NiAu$_{2}$Sn$_{2}$ in P-6m2, No. 187
functional: DFT (r2SCAN)
mass density: 11.96 g/cc
mean nearest-neighbour (NN) spacing: 2.676 Å
lattice parameter along the a axis: 4.480 Å
c-axis length: 5.512 Å
average distance from the Au site to its 11 nearest neighbors: 2.901 Å